First-principles data

Formula, Space group, Method, Remark, Result
orthorhombic PtTe5, No. 65, r²SCAN, -, cell volume 377.6 Å³; number of formula units Z 2; volume per atom 31.46 Å³
wurtzite aluminum antimonide, No. 186, TPSS, -, cell volume (Z = 2) 119.6 Å³; volume per atom 29.90 Å³
hexagonal AlGa3B4N4P4, No. 187, PBE+D3(BJ), -, cell volume (16 atoms) 234.7 Å³
orthorhombic MgCuZn3O5, No. 44, SevenNet-l3i5 (machine-learned potential), -, cell volume 244.8 Å³; number of atoms in the cell 20; volume per atom 12.24 Å³
UCu2P2, P-3m1, PBEsol, -, cell volume 80.79 Å³; number of atoms in the cell 5; volume per atom 16.16 Å³
Ta5As4, I4/m, AM05, -, cell volume (Z = 2) 324.9 Å³
Pb8S2Se3Te3, Pmm2, SevenNet-l3i5 (machine-learned potential), -, cell volume 509.8 Å³; number of formula units Z 1
LuSeI, Pmmn, r²SCAN+rVV10, -, cell volume (6 atoms) 199.9 Å³; volume per atom 33.31 Å³
tetragonal Na4BaN2, No. 141, PET-OMat-S+D3(BJ) (machine-learned potential), -, cell volume (28 atoms) 600.2 Å³; volume per atom 21.43 Å³
monoclinic ScTl5S4, No. 12, r²SCAN+rVV10, -, cell volume (Z = 2) 540.7 Å³
NbSe3, P21/m, HSEsol, -, cell volume 512.4 Å³; number of formula units Z 6; volume per atom 21.35 Å³
tetragonal Co2AgAl3, No. 123, PBEsol, -, cell volume 76.89 Å³; number of atoms in the cell 6; volume per atom 12.81 Å³
In2TaNbO8, P2, LDA, -, cell volume (12 atoms) 141.6 Å³
tetragonal Li2CaTiO4, No. 121, HSE06, -, cell volume (16 atoms) 179.2 Å³
cubic Ba2AgSb, No. 225, PBE+D3, doubtful, cell volume (Z = 4) 540.4 Å³
YSeF, I4/m, r²SCAN, -, cell volume (Z = 8) 542.9 Å³; volume per atom 22.62 Å³
CeB6, Pm-3m, PBE, -, cell volume (7 atoms) 69.79 Å³
tetragonal Sc2AlN3, No. 139, LDA, -, cell volume (Z = 2) 121.1 Å³; volume per atom 10.09 Å³
hexagonal CaYRh4Sn2, No. 187, r²SCAN, -, cell volume (8 atoms) 157.9 Å³
monoclinic La6N4TeS, No. 12, HISS, -, cell volume 518.7 Å³; number of formula units Z 2; volume per atom 21.61 Å³
scheelite-type ScVO4, I41/a, vdW-DF2, -, cell volume 268.9 Å³; number of formula units Z 4
tetragonal Fe2PBr, No. 99, PBE+D3(BJ), -, cell volume 70.18 Å³; number of atoms in the cell 4; volume per atom 17.54 Å³
Cs2BaSnTe4, I-42m, r²SCAN, -, cell volume (Z = 2) 712.5 Å³
tetragonal LaIrAs, No. 109, r²SCAN, -, cell volume 265.9 Å³; number of formula units Z 4